DFT results

| Compound | Space group | System | Theory | Remark | Result |
|---|---|---|---|---|---|
| tetragonal SnGaAu5 | P4/mmm, tetragonal | - | r2SCAN meta-GGA | - | electrons per atom (filled shells, Sn 5s) 1.7; band centre from the Fermi level (filled shells, Sn 5s) -7.10 eV; electrons per atom (filled shells, Sn 5p) 2.7; band centre from the Fermi level (filled shells, Sn 5p) -4.18 eV |
| monoclinic ordered PdSe0.5S1.5 | P2_1, monoclinic | -2.4% biaxial strain in the (001) plane | r2SCAN+rVV10 | - | energy relative to the unstrained cell 12.28 meV/atom; mean in-plane stress, positive in tension -4.163 GPa |
| Y7Ru6Sn23 | P-3m1 | - | r2SCAN meta-GGA | - | states at the Fermi level 0.38 per eV per atom |
| cubic LaSn3(100) on top of orthorhombic Nb2B3(010), lattice match 2 | - | - | r2SCAN+rVV10 | - | work of separation 2.98 J/m²; shortest distance across 2.77 Å; contact potential 0.265 eV |
| HgP2 | P63/mmc | - | DFT (PBEsol) | - | density of states within about 0.4 eV of the Fermi level 0.112 states/eV per atom |
| trigonal VNbS3Te | P3m1, trigonal | - | rVV10 | without LO-TO splitting | highest zone-center phonon frequency 366 cm⁻¹ |
| orthorhombic bismuth metasilicate | Cmc2_1, orthorhombic | missing Bi atom, in the growth that favours it most | r2SCAN with HSE06 band edges | further charges may be stable | formation energy with Fermi level at valence band top (charge +3) 2.48 eV; formation energy with Fermi level at valence band top (charge +2) 2.56 eV; formation energy with Fermi level at valence band top (charge +1) 3.46 eV; formation energy with Fermi level at valence band top (charge 0) 4.77 eV; formation energy with Fermi level at valence band top (charge -1) 6.28 eV; formation energy with Fermi level at valence band top (charge -2) 7.41 eV |
| β-Ga2Au7 | - | - | r2SCAN meta-GGA | - | nearest neighbours (Au–Ga) 2.65 Å; nearest neighbours (Au–Au) 2.84 Å |
| wurtzite AlN | P63mc | S on N's site next to a vacancy of N | HSE06 hybrid DFT | S_N–v_N(+4) may not be converged | transition level above valence band (+4/+3) 0.42 eV; transition level below conduction band (+4/+3) 5.18 eV |
| orthorhombic Fr2Se3 | Cmc2_1, orthorhombic | - | r2SCAN+D3(BJ)-ATM+SOC | - | volume 40 Å³ per atom |
| Y2NiMnO6 | P21/c | - | r2SCAN meta-GGA | - | shear modulus 93 GPa; Young's modulus 240 GPa |
| Sn4TiS4Se6 | P3m1 | - | CHGNet 0.3.0+D3(BJ) (machine-learned potential) | - | volume 23 Å³ per atom |
| orthorhombic PdCa2O4 | Pbam, orthorhombic | Pd self-interstitial, in equilibrium with the phases into which the crystal would decompose | r2SCAN with HSE06 band edges | - | formation energy with Fermi level in mid gap 3.87 eV |
| tetragonal Pt2CoTi | P4/mmm, tetragonal | - | r2SCAN meta-GGA | - | absorption of a small sphere in water (400 to 700 nm) 8.0 μm²/μm³; absorption of a small sphere in water (700 to 1350 nm) 2.1 μm²/μm³ |
| tetragonal Zn4Pt5Zr | P4/mmm, tetragonal | - | r2SCAN meta-GGA | - | sizes of spin moments (with spin-orbit coupling, Zr) 0.30 μB; net spin moment (with spin-orbit coupling) 0.45 μB per formula unit |
| Mg30CoCrO32 | P4/mmm | - | r2SCAN+U | - | energy above hull 29 meV/atom; density 3.77 g/cm³ |
| tetragonal CoPt(001) on top of tetragonal BaHfN2(001) | - | - | r2SCAN+rVV10 | this method failed a lab check: work of separation | work of separation 1.11 J/m² |
| K3YF6 | P21/c | - | B3LYP | - | calculated band gap 8.7 eV |
| orthorhombic Rh5Ba2Ge4 | Fmmm, orthorhombic | - | r2SCAN meta-GGA | - | electrons per atom (filled shells, Ba 5p) 6.0; band centre from the Fermi level (filled shells, Ba 5p) -13.55 eV; electrons per atom (filled shells, Rh 4d) 8.5; band centre from the Fermi level (filled shells, Rh 4d) -2.72 eV; electrons per atom (filled shells, Ge 4s) 1.5; band centre from the Fermi level (filled shells, Ge 4s) -9.32 eV |
| orthorhombic Al3CuPtCo | Pmm2, orthorhombic | - | PBEsol+SOC | - | net magnetic moment 0.2 μB per atom |
| orthorhombic VAlSr2O5 | Ima2, orthorhombic | - | r2SCAN+U | - | bulk over shear modulus 1.90; longitudinal sound speed 6.99 km/s; transverse sound speed 3.89 km/s; mean sound speed 4.33 km/s; Debye temperature 547 K; minimum lattice thermal conductivity 1.5 W/(m K) |
| triclinic CrMgLa2O6 | P-1, triclinic | - | r2SCAN+U | - | mean electron effective mass 2.40 electron masses |
| monoclinic Ni2Na2KO4 | P2_1/c, monoclinic | - | r2SCAN+U | - | magnetisation 0.093 T |
| tetragonal FeAg2Br4 | I-42m, tetragonal | - | r2SCAN+U+rVV10 shifted to the HSE06 gap | - | onset of direct absorption at 1 per μm 3.28 eV; calculated onset above band gap 0.49 eV; onset of direct absorption at 10 per μm 3.86 eV; direct absorption at 589 nm 0.00 per μm; efficiency of an ideal solar cell 0.5 μm thick by direct absorption 2.0 % |
| orthorhombic SnAgSbS4 | Imma, orthorhombic | negative charge carriers (e⁻) | HSE06 + spin-orbit coupling | - | Seebeck coefficient at 900 K (doping 1e+18 per cm³) -170 μV/K; Seebeck coefficient at 900 K (doping 1e+19 per cm³) -221 μV/K; Seebeck coefficient at 900 K (doping 1e+20 per cm³) -159 μV/K |
| hexagonal CuCo3Zr2 | P6_3/mmc, hexagonal | - | r2SCAN meta-GGA | - | reflectance (450 nm) 59 %; reflectance (550 nm) 62 %; reflectance (633 nm) 64 %; reflectance (650 nm) 65 % |
| rhombohedral SrTl2GeI6 | R3, rhombohedral | - | r2SCAN+rVV10 | - | mean Bader basin volume (Tl) 35.5 Å³; mean Bader basin volume (Sr) 20.4 Å³; mean Bader basin volume (Ge) 19.3 Å³; mean Bader basin volume (I) 51.8 Å³ |
| trigonal ordered NbSe0.5S1.5 | P3m1, trigonal | - | r2SCAN+rVV10 | - | colour CIELAB (L*) 63; colour CIELAB (a*) 1; colour CIELAB (b*) -7; colour CIELAB (C*) 7 |
| rhombohedral U3GaCs3S8 | R-3m, rhombohedral | - | r2SCAN+rVV10 | - | magnetisation 0.15 T |
| triclinic Zn2FeP2O8 | P-1, triclinic | - | r2SCAN+U | - | magnetisation 0.30 T |
| amorphous SiBPZnOx (Si:B:P:Zn = 52:24:17:7) | - | - | r2SCAN meta-GGA | a learned potential made the glass | static dielectric constant 4.325 |
| P63/mmc LaSeF(10-10) on I4/mmm SnF4(001) | - | - | r2SCAN+rVV10 | - | work of separation 0.587 J/m²; shortest distance across 2.61 Å; interface dipole -1.59 eV |